r²SCAN gives Cu₃Zn₅Al₃ (R3m) a root-mean-square Fermi velocity of 8.93 10⁵ m/s, a plasma frequency along a of 5.91 eV, a plasma frequency along b of 5.91 eV and a plasma frequency along c of 5.21 eV.